Calculated properties

r2SCAN+rVV10 run on Na₃GdI₂Br₄ [C2] finished: Weiss temperature θ_W = -0.19 K
r2SCAN+rVV10 run on C₁₀H₁₂ClNO [P1̄] finished: average Bader charge of C = 0.18 e, average Bader charge of H = 0.09 e, average Bader charge of O = -1.26 e, average Bader charge of N = -1.35 e, average Bader charge of Cl = -0.28 e
r²SCAN run on calcium silver silicide (CaAgSi₂) [Cmcm] finished: zz component of the Ca electric-field-gradient tensor in its principal axis system = -0.23 ×10²¹ V/m², η of the EFG at Ca = 0.69, unsigned quadrupole coupling constant (QCC) of Ca = 0.230 MHz, max. NQR freq. (Ca) = 0.047 MHz, zz component of the Ag electric-field-gradient tensor in its principal axis system = -2.81 ×10²¹ V/m², η of the EFG at Ag = 0.75
mBEEF run on hafnium iron silicide (Hf₄FeSi) [P4/mcc], (101) surface plane, 8.2 Å thick film finished: electron work function = 3.9 eV
derived from displacements and Berry phases for the dielectric response (r2SCAN+U) run on calcite-type VBO₃ [R3̄c] finished: lowest polar phonon frequency = 249 cm-1
r²SCAN run on CaH₄P₂O₈ [P1̄] finished: ρ_calc = 2.59 g/cc, decomposition energy ΔE_d (compound minus competing phases) = -1 meV/atom, E_coh per atom = 4.81 eV per atom [observed: density 2.58 g/cm³ (triclinic)]
r2SCAN+rVV10 with HSE06 band edges run on Cd2ZnSe3 [Imm2], Se on Zn's site (remark: further charges may be stable) finished: (+/2+) thermodynamic transition level above the valence band edge = 0.22 eV, (+/2+) thermodynamic transition level below the conduction band edge = 1.49 eV, (0/+) thermodynamic transition level above the valence band edge = 0.50 eV, (0/+) thermodynamic transition level below the conduction band edge = 1.21 eV, (2-/0) thermodynamic transition level above the valence band edge = 1.56 eV, (2-/0) thermodynamic transition level below the conduction band edge = 0.15 eV
PBE0+SOC run on NbIrPb [F-43m] finished: calculated band gap = 1.9 eV
r²SCAN run on barium rhodium germanide (BaRh₂Ge₂) [I4/mmm], (103) surface plane, Rh termination above Ge finished: surface relaxation Δz of the outer Rh atoms (relative to the slab center, outward positive) = -0.51 Å
r²SCAN run on Tm₃O₄Cl [Cmcm] finished: energy separation between the two highest valence bands = 0.00 eV
r2SCAN+rVV10 shifted to the HSE06 gap run on La₃ONTe₂ [Pnma] finished: long-wavelength index of refraction = 2.64, clamped-ion dielectric permittivity ε(∞) = 6.96, real refractive index (589 nm) = 3.03, long-wavelength refractive-index anisotropy = 0.037, Δn(589 nm) = 0.393, threshold energy for direct absorption of 1 per micrometer = 2.17 eV
r2SCAN+U run on Tl₃NpI₂Br₆ [C2/m] finished: magnitude of m_s(Np) with SOC = 2.85 Bohr magnetons, magnitude of m_s(I) with SOC = 0.01 Bohr magnetons
r²SCAN run on Ga₃AlN₂P₂ [R3m] finished: calculated band gap = 0.0 eV
r²SCAN run on amorphous H₁₄N₂₂Si₆₄ (density 2.447 g/cm³) (remark: a learned potential made the glass) finished: static relative permittivity = 13.961
HSE run on C₈H₅ClN₂O [P2₁/c] finished: calculated E_g (direct) = 3.21 eV, bandgap calculated with spin–orbit coupling (SOC) = 3.21 eV
HSE run on Sn₀.₈₈₁Ge₀.₁₁₉O₂ [P4₂/mnm], random alloy finished: calculated band gap = 2.8 eV
LDA run on calcium iron nickel silicide (CaFeNiSi₂) [F222] finished: average DOS within approximately ±0.4 eV of the Fermi level = 0.594 states/eV per atom
r2SCAN+rVV10 run on F-43m LiAlGe(110) on Pnma LaYO3(100) finished: work of separation = 1.76 J/m2, shortest film–substrate distance = 1.84 Å, interfacial dipole = 1.38 eV
r²SCAN run on vanadium ruthenium boride (V₅Ru₃B₁₂) [P6̄m2], (101̄4) surface plane finished: surface energy = 2.6 J/m2
r2SCAN+rVV10, averaged at 300 K run on Ti3Sn2O10 [Cmm2] finished: average effective mass of holes = 1.93 mₑ
GGA-PBEsol run on Cu-Al compound Cu₅Al [P6̄2m] finished: (ρλ)_c = 6.821 10⁻¹⁶ Ω m²
r2SCAN+U run on Na4Co7(PO4)6 [Cm] finished: hole effective mass along the b axis = 7.3 mₑ, hole effective mass along [100] = 13 mₑ
r²SCAN run on TiTcCoSn [F-43m] finished: Ti 3d orbital occupancy per atom = 2.8, normalized first moment of the occupied Ti 3d projected density of states about the VBM = -2.45 eV, Tc 4d orbital occupancy per atom = 6.5, normalized first moment of the occupied Tc 4d projected density of states about the VBM = -2.36 eV, Co 3d orbital occupancy per atom = 8.0, normalized first moment of the occupied Co 3d projected density of states about the VBM = -2.18 eV
r2SCAN+rVV10 run on C14H20N2O [P-1] finished: calculated E_g (direct) = 4.21 eV